Simulation summary

r²SCAN predicts that In₂Pt₉Rh (P4/mmm) has a Drude plasma frequency of 3.91 eV, a root-mean-square Fermi velocity of 3.28 ×10⁵ m/s, an electrical resistivity times electron MFP of 11.9 ×10⁻¹⁶ Ω m², a min. plasma freq. of 3.44 eV, a plasma frequency along the direction where it is highest of 4.13 eV and a ρ × λ (best axis) of 11.1 ×10⁻¹⁶ Ω m².
r²SCAN predicts that Ga₃IrCo₂Zr₃ (P-62m) has a Drude plasma frequency of 2.73 eV, a root-mean-square Fermi velocity of 2.74 ×10⁵ m/s, an electrical resistivity times electron MFP of 19.1 ×10⁻¹⁶ Ω m², a min. plasma freq. of 2.32 eV, a plasma frequency along the direction where it is highest of 3.39 eV and a ρ × λ (best axis) of 12.4 ×10⁻¹⁶ Ω m².
r²SCAN predicts that Ce3Ni2Si8 (Cmmm) has a Drude plasma frequency of 2.62 eV, a root-mean-square Fermi velocity of 3.10 ×10⁵ m/s, an electrical resistivity times electron MFP of 26.5 ×10⁻¹⁶ Ω m², a min. plasma freq. of 1.72 eV, a plasma frequency along the direction where it is highest of 2.98 eV and a ρ × λ (best axis) of 21.1 ×10⁻¹⁶ Ω m².
r²SCAN gives AuCaBa₂O₆ (Fm-3m) a Drude plasma frequency of 1.28 eV, a root-mean-square Fermi velocity of 1.03 ×10⁵ m/s, an electrical resistivity times electron MFP of 32.8 ×10⁻¹⁶ Ω m² and a spin polarisation of the current of -100 %.
r²SCAN predicts that V₅B₂P (I4/mcm) has a Drude plasma frequency of 2.81 eV, a root-mean-square Fermi velocity of 3.51 ×10⁵ m/s, an electrical resistivity times electron MFP of 23.0 ×10⁻¹⁶ Ω m², a min. plasma freq. of 2.73 eV, a plasma frequency along the direction where it is highest of 2.96 eV and a ρ × λ (best axis) of 20.8 ×10⁻¹⁶ Ω m².
r²SCAN predicts that Sc4NiB14 (P4/mnc) has a Drude plasma frequency of 2.29 eV, a root-mean-square Fermi velocity of 3.85 ×10⁵ m/s, an electrical resistivity times electron MFP of 38.5 ×10⁻¹⁶ Ω m², a min. plasma freq. of 2.12 eV, a plasma frequency along the direction where it is highest of 2.59 eV and a ρ × λ (best axis) of 30.5 ×10⁻¹⁶ Ω m².
r²SCAN gives Fe7Sn8 (P2/m) a Drude plasma frequency of 4.10 eV, a root-mean-square Fermi velocity of 5.40 ×10⁵ m/s, an electrical resistivity times electron MFP of 18.7 ×10⁻¹⁶ Ω m², a min. plasma freq. of 3.19 eV, a plasma frequency along the direction where it is highest of 4.84 eV and a ρ × λ (best axis) of 13.5 ×10⁻¹⁶ Ω m².
r²SCAN predicts that Co₉MoV₂ (R3m) has a Drude plasma frequency of 2.77 eV, a root-mean-square Fermi velocity of 2.26 ×10⁵ m/s, an electrical resistivity times electron MFP of 19.3 ×10⁻¹⁶ Ω m² and a spin polarisation of the current of -38 %.
r²SCAN gives In₂Nb₂Ti₃ (C2/m) a Drude plasma frequency of 2.57 eV, a root-mean-square Fermi velocity of 2.90 ×10⁵ m/s, an electrical resistivity times electron MFP of 23.1 ×10⁻¹⁶ Ω m², a min. plasma freq. of 2.03 eV, a plasma frequency along the direction where it is highest of 3.15 eV and a ρ × λ (best axis) of 16.2 ×10⁻¹⁶ Ω m².
r²SCAN gives CuHfSi (P4/nmm) a Drude plasma frequency of 5.09 eV, a root-mean-square Fermi velocity of 6.93 ×10⁵ m/s, an electrical resistivity times electron MFP of 13.4 ×10⁻¹⁶ Ω m², a min. plasma freq. of 5.05 eV, a plasma frequency along the direction where it is highest of 5.11 eV and a ρ × λ (best axis) of 12.7 ×10⁻¹⁶ Ω m².
r²SCAN gives Ir₃Nb (P6₃/mmc) a Drude plasma frequency of 5.17 eV, a root-mean-square Fermi velocity of 6.67 ×10⁵ m/s, an electrical resistivity times electron MFP of 12.7 ×10⁻¹⁶ Ω m², a min. plasma freq. of 4.80 eV, a plasma frequency along the direction where it is highest of 5.85 eV and a ρ × λ (best axis) of 9.84 ×10⁻¹⁶ Ω m².
r²SCAN predicts that CuInGa3 (P21/m) has a Drude plasma frequency of 7.04 eV, a root-mean-square Fermi velocity of 10.4 ×10⁵ m/s, an electrical resistivity times electron MFP of 11.0 ×10⁻¹⁶ Ω m², a min. plasma freq. of 5.82 eV, a plasma frequency along the direction where it is highest of 7.86 eV and a ρ × λ (best axis) of 9.16 ×10⁻¹⁶ Ω m².
r²SCAN predicts that Pt₃Sr₂ (Immm) has a Drude plasma frequency of 3.55 eV, a root-mean-square Fermi velocity of 5.79 ×10⁵ m/s, an electrical resistivity times electron MFP of 24.1 ×10⁻¹⁶ Ω m², a min. plasma freq. of 2.39 eV, a plasma frequency along the direction where it is highest of 4.48 eV and a ρ × λ (best axis) of 15.6 ×10⁻¹⁶ Ω m².
r²SCAN predicts that BaNa₂Cs₂F₇ (C2/m) has a Drude plasma frequency of 0.35 eV, a root-mean-square Fermi velocity of 0.55 ×10⁵ m/s, an electrical resistivity times electron MFP of 306 ×10⁻¹⁶ Ω m², a min. plasma freq. of 0.05 eV, a plasma frequency along the direction where it is highest of 0.45 eV and a ρ × λ (best axis) of 207 ×10⁻¹⁶ Ω m².
r²SCAN gives Zn₉LaCa₂ (R-3m) a Drude plasma frequency of 4.03 eV, a root-mean-square Fermi velocity of 5.26 ×10⁵ m/s, an electrical resistivity times electron MFP of 17.1 ×10⁻¹⁶ Ω m², a min. plasma freq. of 3.47 eV, a plasma frequency along the direction where it is highest of 4.29 eV and a ρ × λ (best axis) of 15.8 ×10⁻¹⁶ Ω m².
r²SCAN predicts that RuY₄Se₃ (Cmmm) has a Drude plasma frequency of 2.93 eV, a root-mean-square Fermi velocity of 3.91 ×10⁵ m/s, an electrical resistivity times electron MFP of 24.1 ×10⁻¹⁶ Ω m², a min. plasma freq. of 2.01 eV, a plasma frequency along the direction where it is highest of 3.30 eV and a ρ × λ (best axis) of 19.5 ×10⁻¹⁶ Ω m².
r²SCAN gives Pt3Cu3Al2 (Pmmm) a Drude plasma frequency of 4.73 eV, a root-mean-square Fermi velocity of 7.24 ×10⁵ m/s, an electrical resistivity times electron MFP of 17.2 ×10⁻¹⁶ Ω m², a min. plasma freq. of 3.77 eV, a plasma frequency along the direction where it is highest of 5.29 eV and a ρ × λ (best axis) of 15.0 ×10⁻¹⁶ Ω m².
r²SCAN predicts that Mg2Pt5Si (Pbam) has a Drude plasma frequency of 2.96 eV, a root-mean-square Fermi velocity of 6.14 ×10⁵ m/s, an electrical resistivity times electron MFP of 35.9 ×10⁻¹⁶ Ω m², a min. plasma freq. of 2.67 eV, a plasma frequency along the direction where it is highest of 3.33 eV and a ρ × λ (best axis) of 29.4 ×10⁻¹⁶ Ω m².
r²SCAN predicts that NiSrP₂ (Cmcm) has a Drude plasma frequency of 3.86 eV, a root-mean-square Fermi velocity of 5.37 ×10⁵ m/s, an electrical resistivity times electron MFP of 19.8 ×10⁻¹⁶ Ω m², a min. plasma freq. of 2.28 eV, a plasma frequency along the direction where it is highest of 4.98 eV and a ρ × λ (best axis) of 13.9 ×10⁻¹⁶ Ω m².
r²SCAN predicts that MnNbAs (Pnma) has a Drude plasma frequency of 2.45 eV, a root-mean-square Fermi velocity of 2.80 ×10⁵ m/s, an electrical resistivity times electron MFP of 24.5 ×10⁻¹⁶ Ω m², a min. plasma freq. of 2.24 eV, a plasma frequency along the direction where it is highest of 2.71 eV and a ρ × λ (best axis) of 19.9 ×10⁻¹⁶ Ω m².
r²SCAN gives YbPt2Si (Pnma) a Drude plasma frequency of 1.53 eV, a root-mean-square Fermi velocity of 0.95 ×10⁵ m/s, an electrical resistivity times electron MFP of 28.2 ×10⁻¹⁶ Ω m², a min. plasma freq. of 1.15 eV, a plasma frequency along the direction where it is highest of 1.77 eV and a ρ × λ (best axis) of 23.3 ×10⁻¹⁶ Ω m².
r²SCAN predicts that AlRa₃O₅ (I4/mcm) has a Drude plasma frequency of 1.37 eV, a root-mean-square Fermi velocity of 1.62 ×10⁵ m/s, an electrical resistivity times electron MFP of 47.9 ×10⁻¹⁶ Ω m², a min. plasma freq. of 0.82 eV, a plasma frequency along the direction where it is highest of 1.57 eV and a ρ × λ (best axis) of 38.8 ×10⁻¹⁶ Ω m².
r²SCAN gives AgPaS3 (Pmc21) a Drude plasma frequency of 0.23 eV, a root-mean-square Fermi velocity of 1.32 ×10⁵ m/s, a min. plasma freq. of 0.15 eV and a plasma frequency along the direction where it is highest of 0.26 eV.
r²SCAN predicts that Cu₅ScY₄ (P4/mmm) has a Drude plasma frequency of 4.81 eV, a root-mean-square Fermi velocity of 5.68 ×10⁵ m/s, an electrical resistivity times electron MFP of 12.4 ×10⁻¹⁶ Ω m², a min. plasma freq. of 3.92 eV, a plasma frequency along the direction where it is highest of 5.20 eV and a ρ × λ (best axis) of 10.5 ×10⁻¹⁶ Ω m².